formula  space group  method  elastic constant (C46) [GPa]
intermetallic Ni3Sn4  No. 12  DFT-r2SCAN  9.9